Calculated properties

When cadmium sulphide (CdS) (Pm-3n) is calculated with PBE, the conventional cell volume is 386.0 Å³ and the number of atoms in the cell is 12.
When BeAg2TiSe4 (I-4) is calculated with LDA, the unit-cell volume (16 atoms) is 349.8 Å³.
We ran PBEsol on NaAgF2 (P4/mmm) and found that its cell volume V (Z = 1) is 55.98 Å³.
We ran LDA on In3B5N8 (Pmm2) and found that its unit cell volume is 172.8 Å³ and its number of atoms in the cell is 16.
When YSc3S6 (R-3) is calculated with r²SCAN+rVV10, the volume of the conventional unit cell (hexagonal axes) is 1349 Å³, the number of formula units Z is 6 and the volume per atom is 22.49 Å³.
When LaYTa2O8 (P2) is calculated with LDA, the cell volume V (Z = 1) is 150.0 Å³ and the volume per atom is 12.50 Å³.
We ran r²SCAN+rVV10 on Ca5Ga2Sb6 (Pbam) and found that its unit cell volume is 747.0 Å³ and its number of atoms in the cell is 26.
When Zr8NS2 (C2/m) is calculated with r2SCAN, the conventional cell volume is 415.6 Å³, the number of formula units Z is 2 and the volume per atom is 18.89 Å³.